Formula & Symmetry & Theory & Result \\
\hline
tetragonal Sr$_{8}$Sb$_{5}$At & I$\bar{4}$ & r2SCAN+rVV10 & unit-cell volume 1005 Å³; number of formula units Z 2 \\
tetragonal ReW$_{2}$Ni$_{12}$ & I4/m & r2SCAN+rVV10 & unit-cell volume 335.5 Å³; number of formula units Z 2 \\
marcasite-type iron diphosphide & Pnnm & DFT-PBE & unit-cell volume (6 atoms) 76.15 Å³; volume per atom 12.69 Å³ \\
orthorhombic Cm$_{3}$SbO$_{7}$ & Cmcm & DFT-r2SCAN & unit-cell volume (44 atoms) 630.1 Å³; volume per atom 14.32 Å³ \\